Within r²SCAN + spin-orbit coupling, p-type transport in niobium oxytrifluoride [Cmcm, no. 63] is found to have a S at carrier concentration 1e+18 cm⁻³ and T = 900 K of 768 μV/K, a S at carrier concentration 1e+19 cm⁻³ and T = 900 K of 570 μV/K, a S at carrier concentration 1e+20 cm⁻³ and T = 900 K of 372 μV/K and a S at carrier concentration 1e+21 cm⁻³ and T = 900 K of 175 μV/K.

The (110) surface of Nb2CN [Cmc21] (12.4 Å film) was studied in HSE06, where its near-Fermi-level density of states (DOS, window half-width ≈ 0.2 eV) equals 0.305 states/eV per atom.

Cu2Al2Te3Se [C2, no. 5] was studied in r²SCAN+rVV10, where its volume equals 25.6 Å³ per atom.

Within r2SCAN, Zr6N5 (zirconium nitride) [C2/m, no. 12] is found to have a density of states at the Fermi energy of 0.38 per eV per atom.

Within r²SCAN+rVV10, NaPuSn2Te4 (sodium plutonium tin telluride) [P2/m, no. 10] is found to have a calculated smallest direct gap of 0.27 eV.

Within HLE17, a Re_V center in tetragonal scheelite BVO (1 in 4) is found to have a calculated width of the largest electronic gap close to EF of 1.204 eV and a calculated E_gap (HOMO-LUMO) of 0.000 eV.

Y2MgIr3Ge4 [P-4m2] was studied in r2SCAN, where its ħω_p (intraband, unscreened) equals 4.30 eV, its lowest of the three principal unscreened plasma energies equals 2.62 eV, its ħω of the lowest plasmon equals 17.79 eV, its LSPR quality factor −ε′/ε″ (λ = 633 nm) equals 0.33, its solar absorptance at zero transmittance equals 42 % and its visible transmittance T_vis at a film thickness of 10 nm equals 40 %.

Within r²SCAN with HSE06 band edges, a P_Si center in chalcopyrite-type zinc silicon phosphide is found to have a (+1/0) level relative to the valence band maximum of 1.72 eV and a (+1/0) level's depth below the conduction band minimum of 0.27 eV.

Within r²SCAN + spin-orbit coupling, electrons in La2Pd2O5 [P42/m] is found to have a peak τ-scaled power factor σS²/τ at 300 K of 4.6 ×10¹⁰ W/(m K² s), a peak τ-scaled power factor σS²/τ at 600 K of 13 ×10¹⁰ W/(m K² s) and a peak τ-scaled power factor σS²/τ at 900 K of 17 ×10¹⁰ W/(m K² s).

Y6Sb2As3Te [C2/m, no. 12] was studied in r²SCAN+rVV10, where its volume equals 26.8 Å³ per atom.

Ta2PdS6 (tantalum palladium sulfide) [C2/m, no. 12] was studied in r²SCAN+rVV10, where its elastic tensor component C46 equals -3.6 GPa.

Interstitial H in SrZn2Sb2 [P-3m1] (in the growth that favours it most) was studied in r²SCAN+rVV10 with HSE06 band edges, where its formation energy (charge +1, Fermi level at VBM) equals 1.48 eV, its formation energy (charge 0, Fermi level at VBM) equals 1.42 eV and its formation energy (charge -1, Fermi level at VBM) equals 1.43 eV.

Within r²SCAN with HSE06 band edges, a S_N center in CaCuN (calcium copper nitride) [P42/mmc, no. 131] (in the growth that favours it most) (remark: further charges may be stable) is found to have a formation energy (charge +1, Fermi level at VBM) of 1.54 eV and a formation energy (charge 0, Fermi level at VBM) of 2.91 eV.

Sc3Ni4P4 (scandium nickel phosphide) [Immm, no. 71] was studied in r2SCAN, where its electric field gradient Vzz at Ni equals 1.16 ×10²¹ V/m², its ηQ(Ni) equals 0.51, its size of the Ni NMR quadrupolar coupling CQ equals 4.54 MHz and its frequency of the uppermost Ni NQR line equals 2.36 MHz.

Within MACE-MPA-0 (machine-learned potential), the Mg-Y-Ir compound MgYIr4 [F-43m, no. 216] is found to have a volume of 17.3 Å³ per atom.

Within r2SCAN, La2Mn2Ge2N [C2/m, no. 12] (remark: metallic, and in good metals electrons carry most of the heat) is found to have a B/G ratio of 1.54, a longitudinal speed of sound of 4.79 km s⁻¹, a sound velocity vT (shear mode) of 2.82 km s⁻¹, a vm of 3.13 km s⁻¹, a θD of 346 K and a lower limit of lattice thermal conductivity of 0.80 W/mK.